DFT results

Task: estimate the DFT-r2SCAN result for La11Ni4Si6 (C2/m).
Answer: resistivity times mean free path along worst axis 108 ×10⁻¹⁶ Ω m²

Task: estimate the DFT-r2SCAN result for Pt₂InBi (#187).
Answer: resistivity times mean free path along worst axis 20.5 ×10⁻¹⁶ Ω m²

Q: What does r2SCAN+rVV10 give for BaPd₂Sb₂ (#11)?
A: The resistivity times mean free path along worst axis is 64.8 ×10⁻¹⁶ Ω m².

Q: What does DFT-r2SCAN give for La2Pt3InSn4 (P-4m2)?
A: The resistivity times mean free path along worst axis is 37.5 ×10⁻¹⁶ Ω m².

Task: estimate the DFT-r2SCAN result for NiRu2Ga3 (P4/mmm).
Answer: resistivity times mean free path along worst axis 24.5 ×10⁻¹⁶ Ω m²

Task: estimate the r2SCAN+rVV10 result for CaIn₂Bi₂ (#63).
Answer: resistivity times mean free path along worst axis 41.9 ×10⁻¹⁶ Ω m²

Q: What does DFT-r2SCAN give for YIrGa₂ (#63)?
A: The resistivity times mean free path along worst axis is 14.7 ×10⁻¹⁶ Ω m².

Task: estimate the DFT-r2SCAN result for ErTiGe (#129).
Answer: resistivity times mean free path along worst axis 70.9 ×10⁻¹⁶ Ω m² and spin polarisation of current -12 %

Q: What does DFT-r2SCAN give for RhCu₄Zn (#12)?
A: The resistivity times mean free path along worst axis is 14.1 ×10⁻¹⁶ Ω m².

Task: estimate the DFT-r2SCAN result for MnPd₃Sn (#15).
Answer: resistivity times mean free path along worst axis 25.9 ×10⁻¹⁶ Ω m²

Task: estimate the DFT-r2SCAN result for Th₂NiB₁₀ (#55).
Answer: resistivity times mean free path along worst axis 19.3 ×10⁻¹⁶ Ω m²

Task: estimate the DFT-r2SCAN result for Ca₂Ni₄GaAs₃ (#115).
Answer: resistivity times mean free path along worst axis 14.8 ×10⁻¹⁶ Ω m²